First-principles data

cubic PtTiZn₂ [F4̄3m, no. 216] by r²SCAN => conventional cell volume (16 atoms) 232.6 Å³
trigonal Cu₂H₉Sr₃ [P3̄m1, no. 164] by r²SCAN => conventional cell volume 155.7 Å³, number of formula units Z 1
trigonal C₅Hf₆ [P3̄m1, no. 164] by r²SCAN => conventional cell volume (11 atoms) 149.4 Å³
tetragonal Pb₂SeTe [P4̄m2, no. 115] by PBE+U => conventional cell volume (4 atoms) 179.1 Å³
beta-BrHfN by MACE-MPA-0+D3(BJ) (machine-learned potential) => conventional cell volume (hexagonal axes) 336.2 Å³, number of formula units Z 6, volume per atom 18.68 Å³
cubic Cu₃P [Pm3̄m, no. 221] by HSEsol => conventional cell volume 82.30 Å³, number of formula units Z 1, volume per atom 20.57 Å³
monoclinic BeCd₄Te₆Zn [Cm, no. 8] by PET-MAD-S 1.6 (machine-learned potential) => conventional cell volume (Z = 2) 755.7 Å³, volume per atom 31.49 Å³
rhombohedral Al₂As₂Sn [R3m, no. 160] by r2SCAN+rVV10 => conventional cell volume (hexagonal axes) 748.8 Å³, number of formula units Z 6